DFT (r2SCAN) gives CaY₂Si₂S₈ [Cc] a gap slope with pressure of -39.0 meV/GPa, a calculated gap slope with log volume of 1.72 eV, a calculated least direct gap slope with log volume of 1.54 eV and a hydrostatic bulk modulus of 44.0 GPa.

r²SCAN+rVV10 shifted to the HSE06 gap gives CsKSn2Bi2 [P3m1] a refractive index at 589 nm (across c) of 4.56 and a refractive index at 589 nm (along c) of 3.24.

DFT (r2SCAN) gives SrCuTeF [P4/nmm] a mean Bader charge (Sr) of 1.61 e, a mean Bader charge (Cu) of 0.22 e, a mean Bader charge (Te) of -0.96 e and a mean Bader charge (F) of -0.88 e.

DFT (r2SCAN) predicts that W₃MoAl [C2/m] has a plasma frequency of 3.53 eV, a rms Fermi velocity of 3.94 ×10⁵ m/s, a resistivity times mean free path of 16.7 ×10⁻¹⁶ Ω m², a lowest plasma frequency of 3.49 eV, a highest plasma frequency of 3.59 eV and a resistivity times mean free path along best axis of 15.7 ×10⁻¹⁶ Ω m².